Simulation summary

At the N12 level, ZnCu2GeS3Te (space group Cm) shows a volume of the unit cell of 322.2 Å³ and a number of formula units Z of 2.
At the r2SCAN meta-GGA level, InWO4 (indium tungsten oxide) (space group C2/m) shows a conventional cell volume of 286.6 Å³, a number of atoms in the cell of 24 and a volume per atom of 11.94 Å³.
According to MEAM (force field), intermetallic CoNiAl2 (space group P4/mmm) (remark: doubtful: it relaxed to a cell whose proportions differ from the given one's by over 8%) has a unit-cell volume of 47.36 Å³ and a number of formula units Z of 1.
At the DFT (PBE) level, BaAgAs (space group P63/mmc) shows a volume of the conventional unit cell of 173.3 Å³, a number of atoms in the cell of 6 and a volume per atom of 28.89 Å³.